First-principles data

Within r²SCAN+rVV10, monoclinic CsRbSiO2S (C2/m) is found to have a unit cell volume (24 atoms) of 580.3 Å³ and a volume per atom of 24.18 Å³. Within DFT-r2SCAN, NbNi4 (I4/m) is found to have a unit cell volume of 117.5 Å³, a number of atoms in the cell of 10 and a volume per atom of 11.75 Å³.